{"formula": "Rb₂AgLuCl₆", "sg": "Fm-3m", "xc": "r2SCAN+rVV10", "computed min. direct gap [eV]": 4.63}